GFN1-xTB (tight binding) run on Sn3Ge in C2/c finished: unit cell volume = 336.8 Å³, number of formula units Z = 4
r²SCAN-L run on Mg2CuScS4 in I-42m finished: unit cell volume (16 atoms) = 346.1 Å³
rMS-RPBEl run on PdMoV in P4/nmm finished: conventional cell volume = 87.69 Å³, number of atoms in the cell = 6, volume per atom = 14.62 Å³
HSE06 run on Be2Hf in P6/mmm finished: cell volume (3 atoms) = 39.33 Å³, volume per atom = 13.11 Å³
r²SCAN+rVV10 run on V2S9 in C2/c finished: volume of the unit cell (Z = 4) = 925.8 Å³, volume per atom = 21.04 Å³
LAK run on TiRhAs in F-43m finished: cell volume = 207.6 Å³, number of atoms in the cell = 12
r2SCAN run on BiY4P2Se in P2/m finished: volume of the conventional unit cell (8 atoms) = 201.7 Å³
r²SCAN+rVV10 run on OsAg2NaBr8 in P2/m finished: cell volume = 326.9 Å³, number of formula units Z = 1
PBE run on AlSc3N4 in P-6m2 finished: conventional cell volume = 102.2 Å³, number of formula units Z = 1
PBEsol run on ZnPb6Se7 in R-3m finished: unit-cell volume (hexagonal axes) = 1126 Å³, number of atoms in the cell = 42
r²SCAN+D3(BJ) run on Mo3Nb2Se10 in Cm finished: unit cell volume = 628.3 Å³, number of formula units Z = 2, volume per atom = 20.94 Å³
PET-OMat-S (machine-learned potential) run on MoNb2Ta4 in Cmmm finished: unit cell volume = 257.4 Å³, number of formula units Z = 2